crystal, symmetry, theory, remark, result
PdSO3 (palladium sulfite), #11, r²SCAN+rVV10, -, conventional cell volume (Z = 2) 138.1 Å³; volume per atom 13.81 Å³
PtRhAs, #225, r²SCAN+rVV10, -, conventional cell volume (Z = 32) 1532 Å³; volume per atom 15.96 Å³
TaHf3N, #221, r²SCAN, -, conventional cell volume 87.54 Å³; number of formula units Z 1
Ga2RhMg3, #71, HSEsol, doubtful: it relaxed to a cell whose proportions differ from the given one's by over 8%, conventional cell volume (12 atoms) 211.2 Å³
Ruddlesden–Popper Nb2SrLi2O7, #139, PBEsol, -, conventional cell volume 280.3 Å³; number of formula units Z 2
AlIn2B2N5, #160, PET-OMat-S (machine-learned potential), -, "conventional cell volume (hexagonal axes, 30 atoms) 321.8 Å³"
Mn5HgTl2Rb2Te8, #49, r²SCAN+rVV10, -, conventional cell volume (Z = 2) 1152 Å³
WGa3In3O12, #146, LDA, -, "conventional cell volume (hexagonal axes, 57 atoms) 633.9 Å³"
In3Nb12Ta, #202, r²SCAN, -, conventional cell volume (64 atoms) 1190 Å³
Sn3Y4La2N2, #119, r²SCAN, -, conventional cell volume (22 atoms) 587.2 Å³; volume per atom 26.69 Å³
CrGa2S4, #82, r²SCAN, -, conventional cell volume 308.4 Å³; number of atoms in the cell 14
TiWS3Se, #156, PBE+D3(BJ), -, conventional cell volume 110.8 Å³; number of formula units Z 1
ScAuSn, P63/mmc, PET-MAD-S 1.6 (machine-learned potential), -, conventional cell volume 124.2 Å³; number of atoms in the cell 6
Sn5S6, #12, PBEsol, -, conventional cell volume 546.3 Å³; number of atoms in the cell 22
AgNi3Al4, #115, EAM (force field), -, conventional cell volume 119.0 Å³; number of formula units Z 1
Al2W2S7O, #44, AM05, -, conventional cell volume (24 atoms) 426.2 Å³
ScAs (scandium arsenide), #63, PET-MAD-S 1.6 (machine-learned potential), -, conventional cell volume 336.0 Å³; number of atoms in the cell 16
A15 CoV3, -, PET-OMAD-S (machine-learned potential), -, conventional cell volume 96.56 Å³; number of formula units Z 2
CuNi3Co3, #176, r²SCAN, -, conventional cell volume (14 atoms) 150.5 Å³
Li2BaCaAs2, P-3m1, AM05, -, conventional cell volume 138.8 Å³; number of formula units Z 1; volume per atom 23.14 Å³
Na4Rh2As4H, P4/mnc, r²SCAN+rVV10, -, conventional cell volume (Z = 2) 371.6 Å³
ScRu4Sn6, I-42m, PBEsol, -, conventional cell volume 448.2 Å³; number of formula units Z 2
CrGa2La3O9, #19, r²SCAN, -, conventional cell volume (Z = 4) 708.0 Å³
NaInBr4, P3m1, LDA+SOC, -, conventional cell volume 154.6 Å³; number of atoms in the cell 6